DFT results

Task: estimate the DFT-HSE06 result for tetragonal IrCuO₄ in I4₁md, No. 109.
Answer: unit cell volume (24 atoms) 241.0 Å³ and volume per atom 10.04 Å³

Q: What does DFT-r2SCAN give for monoclinic P₄O₉ in Pm, No. 6?
A: The unit cell volume (26 atoms) is 319.0 Å³ and the volume per atom is 12.27 Å³.